Calculated properties

With r²SCAN, we obtain for Ta3O4N [P21/m] a unit cell volume of 535.7 Å³ and a number of formula units Z of 6.

With EAM (force field), we obtain for MgTi3Fe4 [R-3m] a unit cell volume (hexagonal axes) of 354.4 Å³ and a number of formula units Z of 3.